r²SCAN with HSE06 band edges predicts that the P_Si defect in BeAl2SiN4 (I-42m, #121) (in the growth limit that most favours this defect) has a formation energy (charge +1, Fermi level at VBM) of -3.04 eV and a formation energy (charge 0, Fermi level at VBM) of 1.57 eV.
r²SCAN with HSE06 band edges predicts that the Nd_Sc defect in scandium tellurate (P4_2/mnm, #136) (in the growth limit that most favours this defect) has a formation energy (charge +1, Fermi level at VBM) of 1.04 eV, a formation energy (charge 0, Fermi level at VBM) of 1.50 eV, a formation energy (charge -1, Fermi level at VBM) of 5.33 eV and a formation energy (charge -2, Fermi level at VBM) of 8.51 eV.
r²SCAN with HSE06 band edges predicts that the Cl_O defect in tin(IV) sulfite (P2_1/c, #14) (at (0.09, 0.08, 0.75), Wyckoff 4e, for the growth condition that minimizes the defect's E_f) has a formation energy (charge +1, Fermi level at VBM) of -0.35 eV, a formation energy (charge 0, Fermi level at VBM) of 1.77 eV and a formation energy (charge -1, Fermi level at VBM) of 5.33 eV.
r²SCAN with HSE06 band edges predicts that the Mn_Si defect in alpha-silicon nitride (6c site at fractional coordinates (0.08, 0.51, 0), growth optimized for forming this defect) (remark: further charges may be stable) has a formation energy (charge 0, Fermi level at VBM) of 2.52 eV, a formation energy (charge -1, Fermi level at VBM) of 4.90 eV, a formation energy (charge -2, Fermi level at VBM) of 8.60 eV and a formation energy (charge -3, Fermi level at VBM) of 15.41 eV.
r²SCAN with HSE06 band edges predicts that S vacancy in Na6MgS4 (P63mc) (site 2b at 1/3 2/3 0.06, in the growth that favours it most) (remark: further charges may be stable) has a formation energy (charge +2, Fermi level at VBM) of -3.34 eV, a formation energy (charge +1, Fermi level at VBM) of -1.45 eV and a formation energy (charge 0, Fermi level at VBM) of 1.17 eV.
r²SCAN+rVV10 with HSE06 band edges predicts that the Cl_S defect in barium disulfide (C2/c, #15) (in the growth limit that most favours this defect) has a formation energy (charge +1, Fermi level at VBM) of 0.13 eV, a formation energy (charge 0, Fermi level at VBM) of 1.56 eV and a formation energy (charge -1, Fermi level at VBM) of 3.01 eV.
r²SCAN+rVV10 with HSE06 band edges gives the Li_Zn defect in Cd2ZnTe3 (Cc, #9) (in the growth limit that most favours this defect) a formation energy (charge 0, Fermi level at VBM) of 0.92 eV and a formation energy (charge -1, Fermi level at VBM) of 0.98 eV.
r²SCAN with HSE06 band edges gives the Ge_P defect in beryllium diphosphide (C2/c, #15) (at (0, 0.56, 0.25), Wyckoff 4e, for the growth condition that minimizes the defect's E_f) a formation energy (charge 0, Fermi level at VBM) of 1.56 eV and a formation energy (charge -1, Fermi level at VBM) of 1.82 eV.
r²SCAN with HSE06 band edges predicts that the F_O defect in BaAl2O(BO3)2 (R32, #155) (Wyckoff site 3b, x = 0, y = 0, z = 0.5, growth conditions minimizing the defect formation energy) has a formation energy (charge +1, Fermi level at VBM) of -2.92 eV, a formation energy (charge 0, Fermi level at VBM) of 2.65 eV and a formation energy (charge -1, Fermi level at VBM) of 7.97 eV.
r²SCAN+rVV10 with HSE06 band edges gives the Vac_Sb defect in rhombohedral antimony tritelluride (R-3m, #166) (in the growth limit that most favours this defect) a formation energy (charge 0, Fermi level at VBM) of 0.35 eV, a formation energy (charge -1, Fermi level at VBM) of 0.35 eV, a formation energy (charge -2, Fermi level at VBM) of 0.35 eV and a formation energy (charge -3, Fermi level at VBM) of 0.36 eV.
r²SCAN with HSE06 band edges gives the Ag_Ga defect in AGGS (I-4, #82) (in the growth limit that most favours this defect) a formation energy (charge +1, Fermi level at VBM) of 1.42 eV, a formation energy (charge -1, Fermi level at VBM) of 2.63 eV, a formation energy (charge -2, Fermi level at VBM) of 4.24 eV, a formation energy (charge -3, Fermi level at VBM) of 7.50 eV and a formation energy (charge -4, Fermi level at VBM) of 10.50 eV.
r²SCAN+rVV10 with HSE06 band edges gives the Se_P defect in In4AsP3 (P-43m, #215) (in the growth limit that most favours this defect) (remark: further charges may be stable) a formation energy (charge +1, Fermi level at VBM) of -0.75 eV and a formation energy (charge 0, Fermi level at VBM) of 0.39 eV.
r²SCAN with HSE06 band edges gives the N_Se defect in YSc3Se6 (P2_1/m, #11) (at (0.45, 0.25, 0.11), Wyckoff 2e, for the growth condition that minimizes the defect's E_f) a formation energy (charge 0, Fermi level at VBM) of 1.78 eV and a formation energy (charge -1, Fermi level at VBM) of 1.81 eV.
r²SCAN with HSE06 band edges gives the B_Si defect in MnAlSi (I4mm, #107) (in the growth limit that most favours this defect) (remark: further charges may be stable) a formation energy (charge -1, Fermi level at VBM) of 2.41 eV.
r²SCAN with HSE06 band edges gives the Ca_Cu defect in CaCuP (P6_3/mmc, #194) (in the growth limit that most favours this defect) a formation energy (charge +1, Fermi level at VBM) of 2.35 eV and a formation energy (charge 0, Fermi level at VBM) of 2.73 eV.
r²SCAN with HSE06 band edges gives the K_Ba defect in double perovskite Ba2CaTeO6 (in the growth limit that most favours this defect) (remark: further charges may be stable) a formation energy (charge +1, Fermi level at VBM) of 1.50 eV, a formation energy (charge 0, Fermi level at VBM) of 0.96 eV and a formation energy (charge -1, Fermi level at VBM) of 1.78 eV.